## wurtz-stannite Cu₂ZnSiS₄(010)/monoclinic Bi₂Se₃O₁₀(110) heterointerface
r2SCAN+rVV10 with HSE06 band edges results
ΔEv (Cu₂ZnSiS₄ relative to Bi₂Se₃O₁₀): 3.00 eV

## cubic BaF₂(110)/orthorhombic YF₃(010) heterointerface
r2SCAN+rVV10 with HSE06 band edges results
ΔEv (BaF₂ relative to YF₃): -0.0632 eV
ΔEc (BaF₂ relative to YF₃): -1.54 eV